First-principles data

Within r2SCAN meta-GGA, barium copper hafnium sulfide (BaCu2HfS4) (space group I222) (+2.4% uniaxial strain along [100]) is found to have a unit-cell edge length a of 6.298 Å, a lattice constant b of 7.431 Å, a unit-cell edge length c of 8.283 Å, a D_calc of 4.893 g/cm^3, a mean nearest-neighbour distance of 2.356 Å and a min. Hf–1NN distance of 2.408 Å.
Within r2SCAN meta-GGA, niobium tungsten ruthenium oxide (Nb2WRuO8) (space group Cmmm) is found to have a unit-cell edge length a of 6.866 Å, a lattice constant b of 6.906 Å, a unit-cell edge length c of 5.739 Å, a D_calc of 7.306 g/cm^3, a mean nearest-neighbour distance of 1.965 Å and a minimum atomic pair distance r_min of 1.939 Å.
B20 NiSi (space group P213) (+2.4% uniaxial strain along [111]) was studied in r2SCAN meta-GGA, where its unit-cell edge length a equals 4.478 Å, its D_calc equals 6.423 g/cm^3, its mean nearest-neighbour distance equals 2.341 Å, its min. Si–1NN distance equals 2.330 Å, its largest Si–ligand distance in the first coordination shell equals 2.443 Å and its strain averaged over the two transverse directions equals -0.775 %. Experimentally, unstrained NiSi (orthorhombic, Pnma) has a density of 5.97 g/cm³ (calculated from X-ray lattice constants).
Ga3BP4 (space group R3m) (at 10 GPa) was studied in DFT (PBEsol), where its unit-cell edge length a equals 3.574 Å, its unit-cell edge length c equals 35.64 Å, its D_calc equals 4.346 g/cm^3, its mean nearest-neighbour distance equals 2.146 Å, its min. Ga–1NN distance equals 2.238 Å and its largest Ga–ligand distance in the first coordination shell equals 2.280 Å.
Within r2SCAN meta-GGA, CuPbAsO4 (space group P-1) is found to have a unit-cell edge length a of 4.866 Å, a lattice constant b of 5.845 Å, a unit-cell edge length c of 7.989 Å, a D_calc of 6.340 g/cm^3, a mean nearest-neighbour distance of 1.811 Å and a min. As–1NN distance of 1.682 Å.
manganese tin selenide (MnSnSe4) (space group P2/m) was studied in r²SCAN+rVV10, where its unit-cell edge length a equals 6.401 Å, its lattice constant b equals 3.710 Å, its unit-cell edge length c equals 6.430 Å, its D_calc equals 5.615 g/cm^3, its mean nearest-neighbour distance equals 2.549 Å and its conventional unit-cell parameter β equals 108.6 deg.
Within r2SCAN meta-GGA, Ti substituting for V in VPd6In (space group P4/mmm) (1 in 4) (remark: doubtful) is found to have a unit-cell edge length a of 3.940 Å, a unit-cell edge length c of 7.896 Å, a mean distance between the dopant and its 12 nearest neighbours of 2.750 Å and a relative change in mean atomic volume of 0.225 %.
W2IrRh (space group P4/mmm) was studied in r2SCAN meta-GGA, where its unit-cell edge length a equals 2.753 Å, its unit-cell edge length c equals 7.831 Å, its D_calc equals 18.55 g/cm^3 and its mean nearest-neighbour distance equals 2.753 Å.
Within r2SCAN meta-GGA, Sr2Cr2OTe2F2 (space group I4/mmm) (at 12 GPa) is found to have a unit-cell edge length a of 4.138 Å, a unit-cell edge length c of 17.88 Å, a D_calc of 6.384 g/cm^3, a mean nearest-neighbour distance of 2.391 Å and a mean distance between the tellurium site and the 4 closest atoms of 2.794 Å.
In3Ga5Se6S2 (space group Pm) was studied in r²SCAN+D3(BJ), where its unit-cell edge length a equals 6.621 Å, its lattice constant b equals 3.814 Å and its unit-cell edge length c equals 16.27 Å.
SrGeSO6 (space group P312) was studied in r2SCAN meta-GGA, where its unit-cell edge length a equals 4.753 Å, its unit-cell edge length c equals 5.402 Å, its D_calc equals 4.529 g/cm^3 and its mean nearest-neighbour distance equals 1.795 Å.
Within HSE06+D3, C7H3F2N (space group P21/m) (at 1.5 GPa) is found to have a unit-cell edge length a of 3.606 Å, a lattice constant b of 7.349 Å, a unit-cell edge length c of 10.36 Å, a D_calc of 1.685 g/cm^3, a mean nearest-neighbour distance of 1.196 Å and a min. H–1NN distance of 1.078 Å.